| Compound | Symmetry | Case | Method | Computed Eg [eV] |
|---|---|---|---|---|
| BiAuS2 | Cm | - | DFT-HSE06 | 1.56 |
| RaIF | P4/nmm | - | DFT-HSE06 | 5.20 |
| PdSc6Se3S2 | C2/m | - | DFT-HSE06 | 0.00 |
| NbWGe2Si2 | C2/m | - | HISS | 0.00 |
| C8H21NO4Te | P-1 | - | rVV10 | 2.84 |
| Ca2Co12Si7 | P-6 | - | DFT-r2SCAN | 0.00 |
| LaCoNiAs2 | P4/nmm | - | SOGGA | 0.00 |
| Cs3CrSe4 | Aem2 | - | r2SCAN+rVV10 | 0.00 |
| ordered Hf0.5Ti0.5GeO4 | I-4m2 | - | DFT-HSE06 | 4.50 |
| MnNi4 | I4/m | - | HSE12 | 0.00 |
| Mg3InBi | Cmcm | - | r2SCAN+rVV10 | 0.00 |
| C5FeSe5 | C2/c | - | GW (G0W0 from r2SCAN) | 2.73 |
| HfTi2N2 | Immm | - | r2SCAN+SOC | 0.00 |
| HfV3P2 | I4mm | (110) biaxial strain, ε = +1.5% | DFT-HSE06 | 0.00 |
| double perovskite Ba2ScNbO6 | Fm-3m | - | DFT-HSE06 | 4.28 |
| AgCdGaTe3 | Cc | - | PBEsol0 | 1.39 |